{"formula": "orthorhombic TaMoS3Te", "sg": "Imm2, orthorhombic", "case": "neutral missing sulfur atom (v_S) (site 2 of 3), 24-atom simulation cell, with respect to the elemental phases", "xc": "HSE", "remark": "doubtful: it includes the strain energy of another functional's geometry", "energy of formation [eV]": 3.4}
{"formula": "trigonal TiHfTaSe6", "sg": "P3m1, trigonal", "case": "neutral hydrogen interstitial (H_i), 36-atom simulation cell, with respect to the elemental phases", "xc": "rVV10", "energy of formation [eV]": 0.7}
{"formula": "hexagonal Nb4AlC2As", "sg": "P-6m2, hexagonal", "case": "neutral aluminum antisite on the arsenic site (Al_As), 32-atom simulation cell, with respect to the elemental phases", "xc": "HSE", "remark": "doubtful: it includes the strain energy of another functional's geometry", "energy of formation [eV]": 1.1}
{"formula": "Mg3CdO4", "sg": "Pmn21", "case": "neutral O vacancy, site 2a at 0 0.2 0.63, O-rich", "xc": "r²SCAN", "energy of formation [eV]": 5.0}